| Crystal | Space group | System | Theory | Remark | Result |
|---|---|---|---|---|---|
| CaAg2Zn10 | Fmmm | - | r2SCAN | - | Vzz(Ca) -0.67 ×10²¹ V/m²; Ca-site field-gradient asymmetry parameter 0.79; magnitude of CQ(Ca) 0.657 MHz; highest nuclear quadrupole resonance frequency of calcium 0.131 MHz; Vzz(Ag) -4.90 ×10²¹ V/m²; Ag-site field-gradient asymmetry parameter 0.29 |
| TaCo2B3 | Pnma | - | r2SCAN | - | compression modulus 290 GPa |
| Sn3SbTe2 | P-3m1 | start: r²SCAN | G₀W₀@r2SCAN | - | G0W0 quasiparticle lifetime of electrons 2 eV above the Fermi level 14.5 fs; G₀W₀ IMFP for 2 eV electrons 18.2 nm; hot-hole lifetime at 2 eV (G0W0) 8.6 fs; G0W0 hole inelastic mean free path at 2 eV 6.8 nm; G₀W₀ IMFP for 5 eV electrons 2.8 nm |
| Zr3Se2Te4 | P-3m1 | - | r2SCAN+D3(BJ) | - | mean density of states in a window of roughly ±0.2 eV centred on EF 0.242 states/eV per atom; Hill-averaged shear modulus GH 20.51 GPa; Hill Young's modulus EH 49.67 GPa; second-order elastic constant C11 82.33 GPa; second-order elastic constant C12 15.96 GPa; second-order elastic constant C13 10.45 GPa |
| MoAs2 | P-6m2 | - | PBEsol | - | frequency of the lowest Γ-point optical mode (negative values denote imaginary frequencies) 174.4 cm⁻¹ |
| MnCu2Ga | P4/mmm | Pb_Ga, 1 out of 8 | PBEsol | - | ΔE_sub 1.79 eV |
| Y2RhIr | P4/mmm | - | r2SCAN | metallic, and in good metals electrons carry most of the heat | Pugh ratio (K/G) 3.61; speed of sound (longitudinal) 4.21 km s⁻¹; shear wave velocity 1.89 km s⁻¹; average elastic wave velocity vm 2.14 km s⁻¹; TD 235 K; minimum phonon thermal conductivity 0.61 W/m-K |
| ScPdIn2 | I4/mmm | - | r2SCAN | - | interband contribution to ε2 at 0.5 eV 75; interband contribution to ε2 at 0.75 eV 48; interband contribution to ε2 at 1 eV 37; interband contribution to ε2 at 1.25 eV 36; interband contribution to ε2 at 1.5 eV 29; interband contribution to ε2 at 2 eV 19 |
| Ag4Zn2Al | Cmmm | - | r2SCAN | - | intensity reflection coefficient at 450 nm 64 %; intensity reflection coefficient at 550 nm 67 %; intensity reflection coefficient at 633 nm 66 %; intensity reflection coefficient at 650 nm 67 % |
| Ca2Cr(PO4)2·2H2O | P-1 | - | r2SCAN+U | - | nearest-neighbour H–O distance 0.99 Å; nearest-neighbour P–O distance 1.52 Å; nearest-neighbour Cr–O distance 2.02 Å; nearest-neighbour Ca–O distance 2.35 Å |
| CoNi8(1 1 0) surface | I4/mmm | terminated by 3 Ni over CoNi2 | r2SCAN | - | mean of the two principal surface stresses (tension positive) 1.9 N/m |
| La3Mg3Co2 | C2/m | - | r2SCAN | - | average Bader charge of La 0.87 e; average Bader charge of Mg 0.23 e; average Bader charge of Co -1.65 e |
| CaFe3Ti4O12 | Im-3 | (211) surface, ending in O over O and Fe2Ti2O2 and, on the other side, ending in O over O and O | r2SCAN+U | - | averaged surface energy E_surf 1.50 J m-2; energy separation of unfilled surface states below the conduction-band bottom 0.32 eV; mean tensile surface stress averaged over in-plane directions 0.0 N/m |
| SrMg2Au | Cmcm | neutral V_Sr, Sr-rich conditions | r2SCAN | - | defect formation energy (no ionic relaxation) 2.35 eV |
| TlMnP3O9 | Pnma | - | r2SCAN+U | - | modulus of the Mn atomic spin moment with SO coupling 4.26 μB |
| NbRuNiAl | I-4m2 | - | LDA | - | mean density of states in a window of roughly ±0.2 eV centred on EF 0.643 states/eV per atom; average Fermi velocity 2.347 10⁵ m/s |